HSE06 hybrid DFT run on PrSc11Al12N24 (Pm) finished: cell volume V = 593.8 Å³, number of formula units Z = 1
HSE06 hybrid DFT run on In₅PSb₄ (I4̄) finished: cell volume V = 658.7 Å³, number of atoms in the cell = 20
MACE-MPA-0 (machine-learned potential) run on Hg₂SeTe (P4̄m2) finished: cell volume V = 136.2 Å³, number of formula units Z = 1
r2SCAN+rVV10 run on AgRuS₃ (P2₁/c) finished: cell volume V (60 atoms) = 989.4 Å³, volume per atom = 16.49 Å³
r2SCAN+D4+SOC run on LiSb₃O₄Br₂ (Amm2) finished: cell volume V = 346.5 Å³, number of formula units Z = 2
r2SCAN+D3(BJ) run on SrCuInSe₃ (P2₁/m) finished: cell volume V = 289.1 Å³, number of formula units Z = 2
r2SCAN meta-GGA run on Sc8C2O (C2/m) finished: cell volume V = 397.6 Å³, number of atoms in the cell = 22
r2SCAN meta-GGA run on BiSbO₄ (I4₁/a) finished: cell volume V = 327.0 Å³, number of atoms in the cell = 24
r2SCAN meta-GGA run on Tl₃LuCd₄Zn₆Mn₂Sc₂S₁₈ (R3̄m) finished: cell volume V (hexagonal axes) = 4856 Å³, number of atoms in the cell = 216, volume per atom = 22.48 Å³
r2SCAN meta-GGA run on Th₇Fe₃ (P6₃mc) finished: cell volume V (20 atoms) = 505.8 Å³
MACE-MPA-0+D3(BJ) (machine-learned potential) run on Sb4Te3SeBr4 (P3m1) finished: cell volume V = 397.6 Å³, number of atoms in the cell = 12
SevenNet-0 (machine-learned potential) run on K₂Ni₄TeSe₃ (Amm2) (remark: doubtful: it relaxed to a cell whose proportions differ from the given one's by over 8%) finished: cell volume V = 446.8 Å³, number of formula units Z = 2, volume per atom = 22.34 Å³
r2SCAN meta-GGA run on CdHg₅Te₆ (P31m) finished: cell volume V = 426.2 Å³, number of atoms in the cell = 12
r2SCAN+rVV10 run on Ba₂CaP₂ (P2₁/c) finished: cell volume V = 661.4 Å³, number of atoms in the cell = 20, volume per atom = 33.07 Å³
r2SCAN meta-GGA run on Zr₄Ni₃As₈ (P4̄m2) finished: cell volume V (Z = 1) = 255.8 Å³
r2SCAN+U run on Ba2NiWO6 (Fm-3m) finished: cell volume V (40 atoms) = 528.8 Å³, volume per atom = 13.22 Å³
HSE06 hybrid DFT run on CaMg₂Hg₂ (I4/mmm) finished: cell volume V (Z = 2) = 253.2 Å³
r2SCAN meta-GGA run on Cu₂CoGeSe₄ (Pmn2₁) finished: cell volume V = 342.1 Å³, number of formula units Z = 2
DFT (PBEsol) run on Ga₂SSe₂ (Cm) finished: cell volume V = 233.2 Å³, number of atoms in the cell = 10, volume per atom = 23.32 Å³
PET-OMat-S+D3(BJ) (machine-learned potential) run on KNa2VO4 (I-42m) finished: cell volume V = 241.8 Å³, number of formula units Z = 2
DFT (PBE) run on Sr2TeO5 (C2/m) finished: cell volume V = 457.6 Å³, number of formula units Z = 4
PET-OMAD-S (machine-learned potential) run on BaCaMg4Bi4 (Cmmm) finished: cell volume V = 606.5 Å³, number of formula units Z = 2, volume per atom = 30.33 Å³
PET-MAD-S 1.6+D3(BJ) (machine-learned potential) run on FrInS₂ (C2/c) finished: cell volume V (16 atoms) = 561.3 Å³
r2SCAN meta-GGA run on Cu2O (P42/mnm) finished: cell volume V (6 atoms) = 67.56 Å³, volume per atom = 11.26 Å³